Computed values

With HSE06, we obtain for SrCuAl3 (Fmm2) a unit cell volume of 409.1 Å³ and a number of atoms in the cell of 20.
Calculations on Pb3Nb2SnO9 (P-3m1) with GAM yield a unit cell volume of 212.1 Å³ and a number of formula units Z of 1.
With r²SCAN, we obtain for Ba$_{2}$GeN$_{2}$ (Cmce) a conventional cell volume (40 atoms) of 897.2 Å³ and a volume per atom of 22.43 Å³.
With PET-MAD-S 1.6 (machine-learned potential), we obtain for In4PAs3 (Cm) a unit cell volume of 886.6 Å³ and a number of formula units Z of 4.
With MACE-MPA-0 (machine-learned potential), we obtain for CaNiGe (P4/nmm) a unit-cell volume (Z = 2) of 118.4 Å³.
Calculations on Ba$_{2}$MgZnS$_{4}$ (Cm) with r²SCAN+rVV10 yield a cell volume V of 403.4 Å³ and a number of atoms in the cell of 16.
With r²SCAN+rVV10, we obtain for Ba2NiTiO6 (R-3m) a unit-cell volume (hexagonal axes) of 1173 Å³ and a number of formula units Z of 9.
With rVV10, we obtain for C12H8AgN5S3 (C2, #5) (remark: doubtful: it relaxed to a cell whose proportions differ from the given one's by over 8%) a cell volume of 738.9 Å³ and a number of atoms in the cell of 58.
With r²SCAN, we obtain for Ho$_{3}$Ir$_{2}$Pt (P$\bar{3}$m1) a unit-cell volume (6 atoms) of 118.9 Å³.
With EAM (force field), we obtain for PdAl$_{2}$ (Fm$\bar{3}$m) a conventional cell volume of 221.5 Å³ and a number of atoms in the cell of 12.
With PET-OMAD-S (machine-learned potential), we obtain for hexagonal HfB$_{2}$ a volume of the unit cell of 29.27 Å³ and a number of atoms in the cell of 3.
With HSE06, we obtain for Zn$_{2}$TaN$_{3}$ (Cmc2$_{1}$) a cell volume of 334.3 Å³ and a number of atoms in the cell of 24.
With PET-OMat-S+D3(BJ) (machine-learned potential), we obtain for Ga$_{4}$Se$_{3}$S (Cm) a cell volume (32 atoms) of 762.5 Å³.
Calculations on Heusler-type Mn$_{3}$Si with rVV10 yield a unit-cell volume of 178.9 Å³, a number of formula units Z of 4 and a volume per atom of 11.18 Å³.
With r²SCAN, we obtain for Cs3Mg(PH2)2(PO4) (P-1) a volume of the unit cell (Z = 2) of 678.6 Å³.
Calculations on NaLiCO3 (P-62m) with r²SCAN yield a volume of the conventional unit cell (18 atoms) of 198.0 Å³.